When GdPd in Cmcm is calculated with AM05, the μ_spin(Gd) is 6.96 Bohr magnetons.